Simulation summary

Within HSE06 with spin–orbit coupling, rhombohedral HgMgS2 (No. 160) is found to have an intrinsic electrical conductivity in the a direction divided by the relaxation time at 900 K of 0.00024 ×10¹⁸ per Ω m s and an undoped electrical conductivity over relaxation time along the c axis at 900 K of 0.00015 ×10¹⁸ per Ω m s.
Within r2SCAN+rVV10, orthorhombic ThZnBa2Te5 (No. 36) is found to have an electric field gradient (EFG) Vzz at zinc nuclei of 4.72 ×10²¹ V/m², a (Vxx − Vyy)/Vzz at the Zn site of 0.68, a magnitude of e²qQ/h at the Zn site of 13.9 MHz, a position of the highest-frequency peak in the zinc NQR spectrum of 3.89 MHz, an electric field gradient (EFG) Vzz at thorium nuclei of -13.3 ×10²¹ V/m² and a (Vxx − Vyy)/Vzz at the Th site of 0.50.